{"compound": "YCuSnTe3", "space_group": "No. 63", "method": "r2SCAN+rVV10", "E(VB) − E(VB−1) [eV]": 0.01}
{"compound": "AgMg2GaTe4", "space_group": "No. 121", "method": "r2SCAN+rVV10", "E(VB) − E(VB−1) [eV]": 0.03}
{"compound": "LiBeN", "space_group": "No. 14", "method": "r²SCAN", "E(VB) − E(VB−1) [eV]": 0.31}
{"compound": "BaBiO(AsO4)", "space_group": "No. 2", "method": "r²SCAN", "E(VB) − E(VB−1) [eV]": 0.21}